Q: What does HSE06 hybrid DFT give for Sn2P2S6 (R-3, rhombohedral)?
A: The theoretical band gap is 2.07 eV.

Task: estimate the r2SCAN meta-GGA result for RaBa2ScS4F (I4/mcm).
Answer: density 4.61 g/cm³ and cohesive energy 5.03 eV/atom

Q: What does r2SCAN meta-GGA give for OsTiSi (P-62m, hexagonal)?
A: The bulk modulus is 235 GPa.

Task: estimate the r2SCAN meta-GGA result for Tl4CsF5 (R-3m, rhombohedral).
Answer: energy of formation -2.02 eV/atom